{"formula": "Fe2LaC2", "sg": "Fmmm, No. 69", "xc": "DFT-HSE06", "calculated VBM–CBM gap [eV]": 0.0}
{"formula": "Ba3ZnPu2O9", "sg": "P-3m1", "xc": "DFT-HSE06", "calculated VBM–CBM gap [eV]": 2.9}
{"formula": "InPtSb", "sg": "P4/nmm, No. 129", "xc": "DFT-HSE06", "calculated VBM–CBM gap [eV]": 0.0}
{"formula": "PtIrRu4W2", "sg": "C2, No. 5", "case": "ordered, space group C2", "xc": "DFT-HSE06", "calculated VBM–CBM gap [eV]": 0.0}
{"formula": "tetragonal RhTi", "case": "+3% uniaxial deformation along [001], cell otherwise fixed", "xc": "DFT-r2SCAN", "calculated VBM–CBM gap [eV]": 0.0, "experiment": "unstrained RhTi (phase not stated): band gap = 0 eV (a metal, no gap)"}
{"formula": "BaSn2Ge2", "sg": "I4/mmm", "xc": "DFT-r2SCAN", "calculated VBM–CBM gap [eV]": 0.0}
{"formula": "Ag2HgSiO4", "sg": "I-42m", "xc": "DFT-HSE06", "remark": "doubtful", "calculated VBM–CBM gap [eV]": 1.0}
{"formula": "RuPdZn2", "sg": "Fm-3m", "xc": "DFT-HSE06", "calculated VBM–CBM gap [eV]": 0.0}
{"formula": "olivine ScLiGeO4", "xc": "DFT-HSE06", "calculated VBM–CBM gap [eV]": 6.0}
{"formula": "Hg4Mg2Se5S", "sg": "Cm, No. 8", "case": "+1.5% (100) biaxial strain, out-of-plane dimension fixed", "xc": "ωB97X", "calculated VBM–CBM gap [eV]": 5.2}
{"formula": "ScSbFe2O6", "sg": "R3, No. 146", "xc": "DFT-HSE06", "remark": "not the ground state", "calculated VBM–CBM gap [eV]": 0.0}
{"formula": "CdO", "sg": "P6_3mc, No. 186", "case": "pressurized to 4 GPa", "xc": "DFT-PBEsol", "calculated VBM–CBM gap [eV]": 0.0, "experiment": "CdO (rock-salt, Fm-3m) at ambient pressure: band gap = 0.8 eV (298 K, indirect)"}
{"formula": "ScSbSe3", "sg": "P2_1/m, No. 11", "case": "under biaxial strain of -0.8% in the (001) plane", "xc": "HSE06+D3", "calculated VBM–CBM gap [eV]": 1.1}
{"formula": "NdCuSb2", "sg": "P4/nmm", "xc": "DFT-r2SCAN", "remark": "4f levels left out", "calculated VBM–CBM gap [eV]": 0.0}
{"formula": "TaNb2Te4S2", "sg": "P3m1", "xc": "DFT-HSE06", "calculated VBM–CBM gap [eV]": 0.0}
{"formula": "Sc3PdZn8", "sg": "R3m", "xc": "DFT-r2SCAN", "calculated VBM–CBM gap [eV]": 0.0}